Computed values

With r2SCAN+rVV10, we obtain for rhombohedral TlPt<sub>2</sub>Se<sub>3</sub> (R-3m, #166) a net spin moment of 0.00 μB per atom.

With r2SCAN, we obtain for cubic LuTaTc<sub>2</sub> (Fm-3m, #225) a net spin moment of 0.00 μB per atom.

Calculations on monoclinic Zr<sub>4</sub>Pt<sub>3</sub>Be<sub>2</sub>Si<sub>3</sub> (Pm, #6) with r2SCAN yield a net spin moment of 0.00 μB per atom.

Calculations on PbSnF6 (R-3) with r2SCAN yield a net spin moment of 0.00 μB per atom.